Simulation summary

crystal	space group	case	functional	result	experimental value
(Ta0.875Nb0.125)2O5	C2/c	random alloy	HSE06 hybrid DFT	computed band gap with spin-orbit coupling 4.50 eV; computed least direct gap 4.85 eV; computed gap bowing 1.33 eV; bowing with spin-orbit coupling 1.22 eV	-
Ba4Bi3NiO12	Im-3m	-	r2SCAN+U	computed band gap with spin-orbit coupling 0.00 eV	-
rock salt YTe	Fm-3m	-	r2SCAN+rVV10	computed band gap with spin-orbit coupling 0.00 eV	band gap = 0 eV (a metal, no gap)
tetragonal CaLa4Au5	P4/mmm	-	r2SCAN meta-GGA	computed band gap with spin-orbit coupling 0.00 eV	-
SiTe	P-3m1	-	HSE06 hybrid DFT	computed band gap with spin-orbit coupling 0.00 eV	SiTe (amorphous): optical gap = 1.24 eV (mobility edge to mobility edge transition, pump-probe reflectivity)
SrPd2Sb2	P4/nmm	-	HSE06 hybrid DFT	computed band gap with spin-orbit coupling 0.00 eV	band gap = 0 eV (CaBe2Ge2 type, a metal, no gap)
Cu2ZnSi0.625Ge0.375S4	Pmn2_1	random alloy	HSE06 hybrid DFT	computed band gap with spin-orbit coupling 2.19 eV; computed gap bowing 0.63 eV	-
tetragonal Ta4NbC4	I4/m	-	r2SCAN meta-GGA	computed band gap with spin-orbit coupling 0.00 eV	-
orthorhombic FeCo2Pt5	Pbam	-	r2SCAN meta-GGA	computed band gap with spin-orbit coupling 0.00 eV	-
tetragonal CoRuIr2	P4/mmm	-	r2SCAN meta-GGA	computed band gap with spin-orbit coupling 0.00 eV	-
tetragonal Cu10ZnFe4Sn5S20	I-42m	-	HSE06 hybrid DFT	computed band gap with spin-orbit coupling 1.44 eV	-
TaNiTe5	Cmcm	-	HSE06 hybrid DFT	computed band gap with spin-orbit coupling 0.00 eV	-
rhombohedral Fe6Pd12Pt	R-3	-	r2SCAN meta-GGA	computed band gap with spin-orbit coupling 0.00 eV	-
cubic Hf6In2N	Fm-3m	-	r2SCAN meta-GGA	computed band gap with spin-orbit coupling 0.00 eV	-
Ag12ZnSn3	P4/mmm	-	r2SCAN meta-GGA	computed band gap with spin-orbit coupling 0.00 eV	-
Ta2Cr4Zn3N3	C2/c	-	r2SCAN meta-GGA	computed band gap with spin-orbit coupling 0.00 eV	-